DFT results

Al2VF4 (I4/mmm, no. 139) by DFT-HSE06 => cell volume (Z = 2) 247.2 Å³
Ta (Im-3m) by DFT-r2SCAN => cell volume 36.08 Å³, number of atoms in the cell 2, volume per atom 18.04 Å³
Al2Cu3CoHf2 (P3m1, no. 156) by DFT-PBEsol => volume of the unit cell 116.5 Å³, number of formula units Z 1
InNiBi (F-43m) by DFT-PBEsol => cell volume (12 atoms) 255.2 Å³
Al3Li8As (I-4m2, no. 119) by DFT-PBE => cell volume V (Z = 2) 377.0 Å³
Ti2PBi (P63/mmc, no. 194) by PET-MAD-S 1.6 (machine-learned potential) => unit cell volume (8 atoms) 149.3 Å³, volume per atom 18.66 Å³
GaCd2Na (F-43m, no. 216) by DFT-PBE => volume of the conventional unit cell (Z = 4) 357.7 Å³
ZnCuHfMg (F-43m, no. 216) by WC => unit cell volume (16 atoms) 256.5 Å³
cubic perovskite HgCsF3 (Pm-3m, no. 221) by SevenNet-l3i5 (machine-learned potential) => unit-cell volume 101.6 Å³, number of formula units Z 1
Si3CGe2 (P3m1, no. 156) by SCAN => volume of the conventional unit cell (6 atoms) 105.1 Å³
GaIr2Ge2 (P-3m1, no. 164) by DFT-r2SCAN => unit cell volume (5 atoms) 80.00 Å³
Sc3SiC (Pm-3m, no. 221) by DFT-PBE => unit cell volume 86.60 Å³, number of formula units Z 1
Pb2C (Imma) by DFT (LDA) => volume of the conventional unit cell (12 atoms) 272.2 Å³
GaInCdTe4 (P222, no. 16) by DFT-PBEsol => unit cell volume (Z = 1) 231.9 Å³, volume per atom 33.13 Å³
PtRb2Se2 (Immm, no. 71) by r2SCAN+rVV10 => unit cell volume (10 atoms) 287.8 Å³
Mg6Te5Se (C2/m) by DFT-HSE06 => cell volume V (24 atoms) 602.8 Å³, volume per atom 25.12 Å³
Pd4W (I4/m, no. 87) by EAM (force field) => cell volume (10 atoms) 155.5 Å³
WVKBr6 (P3, no. 143) by r2SCAN+U => volume of the unit cell 307.4 Å³, number of atoms in the cell 9
BeMgSe2 (R-3m, no. 166) by vdW-DF-cx (remark: doubtful: the cell isn't fully relaxed) => unit cell volume (hexagonal axes, 12 atoms) 213.5 Å³, volume per atom 17.79 Å³
AgBi2 (I4/mmm) by DFT-PBEsol => unit cell volume (Z = 2) 155.1 Å³, volume per atom 25.84 Å³
corundum-type In2O3 (R-3c) by DFT-PBEsol => cell volume (hexagonal axes, 30 atoms) 382.5 Å³, volume per atom 12.75 Å³
MgCd5Te6 (P3m1) by SevenNet-0 (machine-learned potential) => cell volume (Z = 1) 433.0 Å³
tetragonal perovskite MnKF3 (I4/mcm, no. 140) by PET-OMat-S+D3(BJ) (machine-learned potential) (remark: not the ground state) => cell volume 300.9 Å³, number of formula units Z 4
Zn2AgSrSi2 (P-3m1, no. 164) by DFT-PBEsol => cell volume V (6 atoms) 112.4 Å³
TiLaNO2 (Pmma, no. 51) by DFT-PBE => unit-cell volume 125.5 Å³, number of atoms in the cell 10, volume per atom 12.55 Å³
ordered Mg0.8Cd0.2O (I4/m, no. 87) by DFT-r2SCAN => unit cell volume (20 atoms) 202.4 Å³
NiIr2O6 (P42/mnm, no. 136) by PET-OMat-S (machine-learned potential) => unit cell volume (18 atoms) 193.8 Å³, volume per atom 10.77 Å³
ordered Sc0.8In0.2N (P3m1, no. 156) by DFT-r2SCAN => volume of the unit cell 970.4 Å³, number of atoms in the cell 80
NiV2Te2O10 (P-1) by r2SCAN+U => cell volume V (Z = 1) 178.7 Å³
FeMnSi4 (Cmce, no. 64) by DFT-r2SCAN => conventional cell volume 602.4 Å³, number of atoms in the cell 48, volume per atom 12.55 Å³
Gd2CN2O2 (P-3m1, no. 164) by DFT-PBEsol => unit cell volume (7 atoms) 99.71 Å³
Pd7Fe2 (Fmmm, no. 69) by DFT-r2SCAN => unit cell volume (36 atoms) 521.6 Å³